Calculated properties

crystal  space group  case  method  remark  result
CuPbBi  F-43m, #216  -  DFT-PBEsol  -  D(E) averaged from about 0.2 eV below to about 0.2 eV above E$_F$ 0.340 states/eV per atom; ⟨v$_F$⟩ 5.991 10⁵ m/s; Hill-averaged shear modulus G$_H$ 14.75 GPa; Young's modulus (Voigt–Reuss–Hill average) 41.07 GPa; C$_{11}$ 114.7 GPa; C$_{12}$ 37.94 GPa
In$_2$GeTe$_4$  I-4, #82  p-type transport  r2SCAN with spin–orbit coupling  The undoped crystal's own electrons and holes change the coefficient by 10 μV/K or more up to 10¹⁸ per cm³ at 600 K and up to 10¹⁹ at 900 K, and the second set's often at heavier doping and lower temperature too. Those values, of which some even have their sign reversed, hang on the gap, and on giving electrons and holes the same relaxation time. r2SCAN usually makes a gap too narrow. HSE06 gives these bands a gap of 0.99 eV  thermoelectric power at 900 K and a carrier density of 1e+18 cm⁻³ -22 μV K⁻¹; thermoelectric power at 900 K and a carrier density of 1e+19 cm⁻³ 342 μV K⁻¹; thermoelectric power at 900 K and a carrier density of 1e+20 cm⁻³ 329 μV K⁻¹; thermoelectric power at 900 K and a carrier density of 1e+21 cm⁻³ 134 μV K⁻¹
Sc$_3$NbCo$_8$  R3m, #160  -  DFT-r2SCAN  -  niobium electric field gradient (V$_{zz}$) -0.16 ×10²¹ V/m²; η$_Q$(Nb) 0.00; magnitude of e²qQ/h at the Nb site 1.23 MHz; highest ν$_{NQR}$(Nb) 0.205 MHz
LiZn$_2$InTe$_4$  I-42m, #121  -  HSE06+D3  -  V/N 29.0 Å³ per atom